At the r²SCAN level, the AlMoHf (1 0 0) surface in No. 38 shows a r2SCAN-calculated adsorption energy E_ads for H2O of -1.09 eV, a r2SCAN-calculated adsorption energy E_ads for NH3 of -1.38 eV and an E_ads(H2O) − E_ads(NH3) (r2SCAN) of 0.291 eV.